Calculated properties

DFT (PBEsol) run on Ag2 Mg1 Se3 Si1 Te1 (#9) finished: formation energy from the elements = -0.28 eV atom⁻¹
r2SCAN meta-GGA run on H2 K1 O4 P1 (#13) finished: formation energy from the elements = -1.93 eV atom⁻¹; vs experiment: H2 K1 O4 P1 (I-42d): formation enthalpy -1568.3 kJ/mol (298 K)
r²SCAN+U run on Mn3VO8 (Cmc21) finished: formation energy from the elements = -1.95 eV atom⁻¹
r2SCAN meta-GGA run on Ir3 La2 Ni1 Sb4 (#115) finished: formation energy from the elements = -0.75 eV atom⁻¹
r²SCAN+rVV10 run on Sr1 Te4 Zr1 (#63) finished: formation energy from the elements = -1.12 eV atom⁻¹
r2SCAN meta-GGA run on Fe5 Si1 Sn4 (#123) (remark: doubtful: it includes the strain energy of another functional's geometry) finished: formation energy from the elements = 0.51 eV atom⁻¹
rev-vdW-DF2 run on F2 H2 Sn1 (#15) finished: formation energy from the elements = -1.18 eV atom⁻¹
r2SCAN meta-GGA run on Al5 Cu1 Ni1 Sr1 (#44) finished: formation energy from the elements = -0.42 eV atom⁻¹